{"formula": "orthorhombic CoRuIr4", "sg": "Cmc21", "xc": "r²SCAN", "distance to the convex hull [meV per atom]": 56, "cohesive energy of the solid [eV per atom]": 6.56, "total DOS at the Fermi energy [per eV per atom]": 0.86, "band value of the electronic specific heat coefficient [mJ/(mol K²)]": 12.12, "theoretical density [g/cm3]": 18.89, "formation enthalpy with spin-orbit coupling [eV per atom]": 0.015}
{"formula": "Y3PtCu3", "sg": "Imm2", "xc": "r²SCAN", "distance to the convex hull [meV per atom]": 80, "cohesive energy of the solid [eV per atom]": 4.75, "total DOS at the Fermi energy [per eV per atom]": 0.73, "band value of the electronic specific heat coefficient [mJ/(mol K²)]": 12.04, "theoretical density [g/cm3]": 7.45, "formation enthalpy with spin-orbit coupling [eV per atom]": -0.497}
{"formula": "NiRh2Se4", "sg": "C2/m", "xc": "r²SCAN", "distance to the convex hull [meV per atom]": 49, "cohesive energy of the solid [eV per atom]": 4.10, "total DOS at the Fermi energy [per eV per atom]": 0.31, "band value of the electronic specific heat coefficient [mJ/(mol K²)]": 5.18, "theoretical density [g/cm3]": 7.48}
{"formula": "cubic MgZr3C", "sg": "Pm-3m", "xc": "r²SCAN", "distance to the convex hull [meV per atom]": 47, "cohesive energy of the solid [eV per atom]": 5.69, "total DOS at the Fermi energy [per eV per atom]": 0.48, "band value of the electronic specific heat coefficient [mJ/(mol K²)]": 5.65, "theoretical density [g/cm3]": 5.30}